Simulation summary

When K3U3VSe8 in R-3m is calculated with r2SCAN+rVV10, the site moments (U) is 2.29 μB and the site moments (V) is 2.43 μB.